DFT results

r2SCAN, static, by perturbation theory gives ScO(OH) (space group Cmc2_1, orthorhombic) a static Kurtz–Perry effective NLO coefficient dKP of 1.15 pm/V and a static SHG d_max (parallel polarizations) of 2.00 pm/V.

r2SCAN, static, by perturbation theory predicts that CsRbNb2O6 (space group R3m) has a static Kurtz–Perry effective NLO coefficient dKP of 13.42 pm/V and a static SHG d_max (parallel polarizations) of 17.21 pm/V.

r2SCAN, static, by perturbation theory gives TlSr(CO3)F (space group P-6m2, hexagonal) a static Kurtz–Perry effective NLO coefficient dKP of 1.67 pm/V and a static SHG d_max (parallel polarizations) of 2.42 pm/V.

r2SCAN, static, by perturbation theory predicts that PbReO4I (space group R3, rhombohedral) has a static Kurtz–Perry effective NLO coefficient dKP of 18.04 pm/V and a static SHG d_max (parallel polarizations) of 27.29 pm/V.

r2SCAN, static, by perturbation theory predicts that NaVO2(OH)2 (space group Fdd2, orthorhombic) has a static Kurtz–Perry effective NLO coefficient dKP of 2.38 pm/V and a static SHG d_max (parallel polarizations) of 4.16 pm/V.

r2SCAN, static, by perturbation theory predicts that ZnV2O6 (space group R3, rhombohedral) has a static Kurtz–Perry effective NLO coefficient dKP of 24.28 pm/V and a static SHG d_max (parallel polarizations) of 33.98 pm/V.

r2SCAN, static, by perturbation theory gives ZnTe (space group F-43m, cubic) a static Kurtz–Perry effective NLO coefficient dKP of 45.02 pm/V and a static SHG d_max (parallel polarizations) of 61.50 pm/V.